formula	functional	remark	valence offset (film less substrate) [eV]	conduction offset (film less substrate) [eV]
cubic SrF2(111)/cubic CaO(100)	r²SCAN+rVV10 with HSE06 band edges	-	-4.19	-0.428
P-4m2 InGaAs2(112) [zincblende (110)] on I-42d CuInSe2(110), fit 2	hybrid DFT (HSE06)	not checked against measurements	0.27	0.12
hexagonal InGaO3(0001)/orthorhombic Ag2SeO4(001)	r²SCAN+rVV10 with HSE06 band edges	-	-0.0878	1.17
P3121 GeO2(10-10) on I4122 CdAs2(110)	r²SCAN+rVV10 with HSE06 band edges	-	-2.84	1.68
tetragonal ZnGeAs2(100)/cubic GaAs(100), lattice match 2	hybrid DFT (HSE06)	not checked against measurements	0.10	-0.19
tetragonal K2MgH4(001)/orthorhombic InGaN2(100) [wurtzite (11-20)]	r²SCAN+rVV10 with HSE06 band edges	-	-2.33	0.68
cubic LaAlO3(110)/tetragonal CdZnTe2(100) [zincblende (110)]	r²SCAN+rVV10 with HSE06 band edges	-	-3.00	0.341
tetragonal InGaSb2(112) [zincblende (110)]/chalcopyrite AgInTe2(110), lattice match 2	r²SCAN+rVV10 with dielectric-dependent hybrid r²SCAN band edges	not checked against measurements	0.58	-0.28